Calculated properties

niobium(V) oxide (Pmmn) | r²SCAN | volume of the unit cell 196.4 Å³ | number of atoms in the cell 14 | volume per atom 14.03 Å³
B9C3N8 (Pm) | r²SCAN | volume of the unit cell (Z = 1) 187.4 Å³
Mg2ZnAs2 (Ibam) | PBEsol | volume of the unit cell 390.0 Å³ | number of atoms in the cell 20
K2Ni3SbO8 (R-3m) | PBEsol | volume of the unit cell (hexagonal axes, 42 atoms) 527.5 Å³
Sn5Ge7Si4 (P3m1) | PET-OMAD-S (machine-learned potential) | volume of the unit cell 406.9 Å³ | number of formula units Z 1 | volume per atom 25.43 Å³
Ge6SiC (P3m1) | PBEsol | volume of the unit cell 157.1 Å³ | number of atoms in the cell 8
Cu2AlSi2 (P4/nmm) | r²SCAN | volume of the unit cell (10 atoms) 142.5 Å³
HfTaTe4 (P2/m) | r2SCAN+D3(BJ) | volume of the unit cell (Z = 1) 171.1 Å³
ScFeRh2 (P4/mmm) | r²SCAN | volume of the unit cell 59.12 Å³ | number of formula units Z 1
Ba4CaPu3O12 (C2/m) | r2SCAN+U | volume of the unit cell (Z = 2) 662.0 Å³
rubidium triiodide (Pa-3) | r2SCAN+rVV10 | volume of the unit cell 725.0 Å³ | number of formula units Z 4 | volume per atom 45.31 Å³
LuBi2 (Cmce) | PBEsol | volume of the unit cell 679.6 Å³ | number of formula units Z 8